monoclinic Ga₂In₃As₃PSb in Cm, no. 8 by SevenNet-l3i5+D3(BJ) (machine-learned potential) -> unit cell volume 1070 Å³, number of atoms in the cell 40, volume per atom 26.75 Å³